| crystal | symmetry | theory | result | lab value |
|---|---|---|---|---|
| LiClO4·H2O | P1 | r²SCAN | D_calc 2.30 g/cm3; formation energy with respect to competing phases 70 meV atom⁻¹; atomization energy per atom 3.18 eV per atom | - |
| A15 V3Co | - | PBEsol | D_calc 7.272 g/cm3; mean distance to the closest neighbouring atom 2.363 Å; cell length a 4.590 Å; ⟨dNN⟩ (Co site, 12-fold coordination) 2.566 Å | a = 4.675 Å (cubic) |
| IrAl4Si | I4/mcm | r²SCAN | D_calc 5.65 g/cm3; formation energy with respect to competing phases 128 meV atom⁻¹; atomization energy per atom 4.73 eV per atom; electronic density of states at the Fermi level N(EF) 0.29 per eV per atom | - |
| CsHg2 | Imma | r2SCAN+rVV10 | D_calc 8.23 g/cm3; formation energy with respect to competing phases -20 meV atom⁻¹; atomization energy per atom 1.04 eV per atom; electronic density of states at the Fermi level N(EF) 0.62 per eV per atom | - |
| LiBePO4 | I-4 | r²SCAN | D_calc 2.67 g/cm3; atomization energy per atom 5.55 eV per atom | - |
| Ge2TeI2 | P-3m1 | r2SCAN+rVV10 | D_calc 5.50 g/cm3; atomization energy per atom 2.88 eV per atom | - |
| LiCu4Al | F-43m | r²SCAN | D_calc 6.13 g/cm3; atomization energy per atom 3.54 eV per atom; electronic density of states at the Fermi level N(EF) 0.406 per eV per atom | - |
| Li8GdAg | C2/m | r²SCAN | D_calc 2.50 g/cm3; formation energy with respect to competing phases 34 meV atom⁻¹; atomization energy per atom 1.97 eV per atom; electronic density of states at the Fermi level N(EF) 0.44 per eV per atom | - |
| GdRh2GeSi | P4/mmm | r²SCAN | D_calc 9.06 g/cm3; formation energy with respect to competing phases -2 meV atom⁻¹; atomization energy per atom 5.75 eV per atom; electronic density of states at the Fermi level N(EF) 0.29 per eV per atom | - |
| InOBr | Pmmn | r2SCAN+rVV10 | D_calc 5.49 g/cm3; formation energy with respect to competing phases -2 meV atom⁻¹; atomization energy per atom 3.84 eV per atom | - |
| Na5CoO4 | C2 | r²SCAN | D_calc 2.92 g/cm3; formation energy with respect to competing phases 48 meV atom⁻¹; atomization energy per atom 3.55 eV per atom | - |
| Ra2ScNbO6 | Fm-3m | r²SCAN | D_calc 7.87 g/cm3; formation energy with respect to competing phases -76 meV atom⁻¹; atomization energy per atom 6.37 eV per atom | - |